Formula, Symmetry, Functional, Remark, Total spin moment [μB per formula unit]
Ti3Ag2Al, P4/mmm, GAM, another spin order may be lower, 0.66
K4Mg2OsTaO6F6, P4/mmm, r²SCAN, -, 0.00
CaGa2F6, R-3, r²SCAN, -, 0.00
CdAl4As4S, R3m, r2SCAN+rVV10, -, 0.00
Fe5Pt3Ni2, P2/m, r²SCAN, another spin order may be lower, 17.21
GeSe2, Ibam, r2SCAN+D4, -, 0.00
antiperovskite Sr3PbN, -, GGA-PBE, -, 0.00
LaCu3S3, R-3, r²SCAN, -, 0.00
Ca4OF6, P42/nmc, r²SCAN, -, 0.00
K4TlI5, C2221, GGA-PBE, -, 0.00
Pb2CdF6, P-3m1, PBE0, -, 0.00
FeNi4Ge3, P4/mmm, HSEsol, another spin order may be lower, 4.53
MnFeTe2, P-3m1, RPBE, another spin order may be lower, 5.0
K2HfF6, P-3m1, r²SCAN, -, 0.00
LuIr3Sn2, Imma, r²SCAN, -, 0.00
YRhSn, P-62m, r2SCAN+rVV10, -, 0.00